First-principles data

FeAlF6 in P-31c / r2SCAN+U / spacing of the two lowest conduction bands in the spin channel of the CBM 0.00 eV / effective mass (holes) 18 m_0 / m$_{dh}$* 16 m_0 / valence band effective density of states N$_{v}$ at room temperature 1.5e+21 per cm³ / energy separation to the next valence band of the same spin 0.00 eV